DFT results

| compound | symmetry | functional | result |
|---|---|---|---|
| triclinic C₁₆H₁₄N₄O₂S | P-1 | r2SCAN+rVV10 shifted to the HSE06 gap | long-wavelength refractive index 1.85; electronic dielectric constant 3.43; real refractive index (589 nm) 1.92; Δn(λ → ∞) 0.463; optical anisotropy Δn (589 nm) 0.550; Vd 17 |
| Cs2Hg2F7 | P-1 | r2SCAN shifted to the HSE06 gap | long-wavelength refractive index 2.43; electronic dielectric constant 5.90; Δn(λ → ∞) 1.705; optical anisotropy Δn (589 nm) 1.298; direct absorption onset at α = 1 μm⁻¹ 0.79 eV; calculated blueshift of the absorption onset from the bandgap 0.08 eV |